Simulation summary

Crystal & Space group & System & Method & Result & measured \\
\hline
Nb3AlC2N2 & #156 & - & GGA-PBEsol & frequency of the lowest Γ-point optical mode (negative values denote imaginary frequencies) 71.77 cm⁻¹ & - \\
Ca4As2BrI & #166 & shear strain of +4.5% between the [11-20] and [1-100] directions & GGA-PBEsol & frequency of the lowest Γ-point optical mode (negative values denote imaginary frequencies) 41.11 cm⁻¹; average ε∞ 6.431; directionally averaged long-wavelength refractive index 2.536 & - \\
BaSrHf2O6 (barium strontium hafnium oxide) & #146 & shear strain of +1.5% between the [0001] and [11-20] directions & GGA-PBEsol & frequency of the lowest Γ-point optical mode (negative values denote imaginary frequencies) 102.0 cm⁻¹; average ε∞ 4.061; directionally averaged long-wavelength refractive index 2.015 & - \\
ferrous sulfide & #194 & - & PET-OMat-S (machine-learned potential) & frequency of the lowest Γ-point optical mode (negative values denote imaginary frequencies) -30.72 cm⁻¹ & - \\
AuAsTe4 & C2/m & at 4.5 GPa & r²SCAN & frequency of the lowest Γ-point optical mode (negative values denote imaginary frequencies) 54.52 cm⁻¹ & - \\
intermetallic Ni2Ag3 & #166 & - & r²SCAN & frequency of the lowest Γ-point optical mode (negative values denote imaginary frequencies) 50.01 cm⁻¹ & - \\
GeGaSbSe & #156 & - & SevenNet-0+D3(BJ) (machine-learned potential) & frequency of the lowest Γ-point optical mode (negative values denote imaginary frequencies) 39.05 cm⁻¹ & - \\
InGa4P3As2 & #160 & uniaxial [11-20] strain of +1.5%, laterally clamped & GGA-PBEsol & frequency of the lowest Γ-point optical mode (negative values denote imaginary frequencies) 42.62 cm⁻¹ & - \\
Fe7Co & Pmmm & - & GGA-PBEsol & frequency of the lowest Γ-point optical mode (negative values denote imaginary frequencies) 121.6 cm⁻¹ & - \\
intermetallic BaPtZn & #194 & +2% uniaxial strain parallel to [11-20] & GGA-PBEsol & frequency of the lowest Γ-point optical mode (negative values denote imaginary frequencies) 47.53 cm⁻¹ & - \\
InAl2P2Sb & #156 & - & PET-OMAD-S (machine-learned potential) & frequency of the lowest Γ-point optical mode (negative values denote imaginary frequencies) 58.71 cm⁻¹; isotropic average of the lattice thermal conductivity tensor at 300 K 8.678 W/mK; κ_lat ⊥ c at 300 K 11.39 W/mK; c-axis phonon thermal conductivity κph at T = 300 K 3.264 W/mK; mean κ_lat of the monoisotopic crystal at T = 300 K 8.686 W/mK & - \\
intermetallic Mo8Pd & #139 & - & MACE-MPA-0 (machine-learned potential) & frequency of the lowest Γ-point optical mode (negative values denote imaginary frequencies) 60.46 cm⁻¹ & - \\
Pd2InF8 (palladium indium fluoride) & #12 & - & rVV10 & frequency of the lowest Γ-point optical mode (negative values denote imaginary frequencies) 72.80 cm⁻¹ & - \\
BiAg2GaS4 & I-4 & - & r²SCAN & frequency of the lowest Γ-point optical mode (negative values denote imaginary frequencies) 19.19 cm⁻¹ & - \\
Pd5Sn & C2/m & - & GGA-PBEsol & frequency of the lowest Γ-point optical mode (negative values denote imaginary frequencies) 104.3 cm⁻¹ & - \\
MgCd2CuO4 & R3m & - & PET-OMat-S (machine-learned potential) & frequency of the lowest Γ-point optical mode (negative values denote imaginary frequencies) 33.10 cm⁻¹ & - \\
intermetallic MgCuAl & #74 & external pressure of 15 GPa & EAM (force field) & frequency of the lowest Γ-point optical mode (negative values denote imaginary frequencies) 85.26 cm⁻¹ & - \\
rhombohedral potassium niobium oxide & #160 & - & GGA-PBEsol & frequency of the lowest Γ-point optical mode (negative values denote imaginary frequencies) 176.8 cm⁻¹; average ε∞ 5.521; directionally averaged long-wavelength refractive index 2.350; optical birefringence (extraordinary minus ordinary) -0.091 & KNbO3 (Amm2): electronic permittivity = 4.69, refractive index = 2.33 (at 633 nm), size of the birefringence = 0.1478 (single crystal) \\
Pb2CaMoO6 (lead calcium molybdenum oxide) & #12 & - & HISS & frequency of the lowest Γ-point optical mode (negative values denote imaginary frequencies) -55.64 cm⁻¹ & - \\
Rb2Mg2AsSb & P4mm & - & PET-OMat-S (machine-learned potential) & frequency of the lowest Γ-point optical mode (negative values denote imaginary frequencies) 61.46 cm⁻¹ & - \\
CsRbTe (cesium rubidium telluride) & #129 & (001)-plane biaxial strain: +3% & PBEsol+D3(BJ)-ATM & frequency of the lowest Γ-point optical mode (negative values denote imaginary frequencies) 41.25 cm⁻¹; average ε∞ 3.643; directionally averaged long-wavelength refractive index 1.909; optical birefringence (extraordinary minus ordinary) -0.011 & - \\
Mg3Hg3Se5Te & #156 & in the Cd3Hg3Se5Te lattice & PET-OMAD-S (machine-learned potential) & frequency of the lowest Γ-point optical mode (negative values denote imaginary frequencies) 15.53 cm⁻¹ & - \\
intermetallic WMo2Pt2 & #107 & - & PET-OMat-S (machine-learned potential) & frequency of the lowest Γ-point optical mode (negative values denote imaginary frequencies) 103.7 cm⁻¹ & - \\
BaAu2GaGe (barium gold gallium germanide) & #119 & - & r²SCAN & frequency of the lowest Γ-point optical mode (negative values denote imaginary frequencies) 56.91 cm⁻¹ & - \\
L21 Co2FeAl & - & (001)-plane biaxial strain: -3% & EAM (force field) & frequency of the lowest Γ-point optical mode (negative values denote imaginary frequencies) 192.2 cm⁻¹ & - \\
ScCo2Hf & Fm-3m & - & r²SCAN & frequency of the lowest Γ-point optical mode (negative values denote imaginary frequencies) 170.0 cm⁻¹ & - \\
AlBN2 & #115 & (110)-plane biaxial strain: +3% & GGA-PBEsol & frequency of the lowest Γ-point optical mode (negative values denote imaginary frequencies) 222.8 cm⁻¹; average ε∞ 4.911; directionally averaged long-wavelength refractive index 2.216 & - \\
SbClBr2 & P1 & - & PET-MAD-S 1.6+D3(BJ) (machine-learned potential) & frequency of the lowest Γ-point optical mode (negative values denote imaginary frequencies) 46.23 cm⁻¹ & - \\
chalcopyrite ZnSnAs2 & I-42d & - & LDA & frequency of the lowest Γ-point optical mode (negative values denote imaginary frequencies) 60.99 cm⁻¹ & - \\
CdCu2GeTeSe3 & #8 & - & GGA-PBEsol & frequency of the lowest Γ-point optical mode (negative values denote imaginary frequencies) 43.34 cm⁻¹ & - \\
SiGe & #166 & (11-20)-plane biaxial strain: +2% & PET-OMat-S (machine-learned potential) & frequency of the lowest Γ-point optical mode (negative values denote imaginary frequencies) 55.28 cm⁻¹ & - \\
zinc-blende beryllium sulphide & #216 & (001)-plane biaxial strain: +1.5% & PET-OMat-S (machine-learned potential) & frequency of the lowest Γ-point optical mode (negative values denote imaginary frequencies) 541.1 cm⁻¹ & - \\